Computed values

Compound  Space group  Method  Result
Tl3USn2Se6  #12  r2SCAN+rVV10  mean Tl Bader volume 31.0 Å^3; mean U Bader volume 20.1 Å^3; mean Sn Bader volume 23.6 Å^3; mean Se Bader volume 31.8 Å^3
Y2Mg7  R-3m  r2SCAN  mean Y Bader volume 23.9 Å^3; mean Mg Bader volume 20.4 Å^3
Ta6Mo2Rh  #12  r2SCAN  mean Ta Bader volume 16.2 Å^3; mean Mo Bader volume 17.6 Å^3; mean Rh Bader volume 19.4 Å^3
InBr2Cl  #8  r2SCAN+rVV10  mean In Bader volume 14.6 Å^3; mean Br Bader volume 35.7 Å^3; mean Cl Bader volume 31.4 Å^3
Ba2AgAs3  #69  r2SCAN+rVV10  mean Ba Bader volume 27.5 Å^3; mean Ag Bader volume 24.7 Å^3; mean As Bader volume 29.7 Å^3
tau-Ni21B6Sb2  -  r2SCAN  mean Ni Bader volume 10.1 Å^3; mean B Bader volume 7.2 Å^3; mean Sb Bader volume 16.5 Å^3
MnMo2O8  #2  r2SCAN+U+rVV10  mean Mn Bader volume 6.6 Å^3; mean Mo Bader volume 9.4 Å^3; mean O Bader volume 14.1 Å^3
Sc3Ni4Si4  #71  r2SCAN  mean Sc Bader volume 10.3 Å^3; mean Ni Bader volume 13.9 Å^3; mean Si Bader volume 17.1 Å^3
TiPdPtZn  #216  r2SCAN  mean Ti Bader volume 9.3 Å^3; mean Pd Bader volume 17.4 Å^3; mean Pt Bader volume 21.1 Å^3; mean Zn Bader volume 11.4 Å^3
CsKPb2Cl6  R3  r2SCAN+rVV10  mean Cs Bader volume 40.8 Å^3; mean K Bader volume 22.3 Å^3; mean Pb Bader volume 24.0 Å^3; mean Cl Bader volume 36.2 Å^3
ScPtIn2  #63  r2SCAN  mean Sc Bader volume 12.8 Å^3; mean Pt Bader volume 26.5 Å^3; mean In Bader volume 21.6 Å^3
KPb2P5O15  #7  r2SCAN  mean K Bader volume 20.2 Å^3; mean Pb Bader volume 22.1 Å^3; mean P Bader volume 2.9 Å^3; mean O Bader volume 16.2 Å^3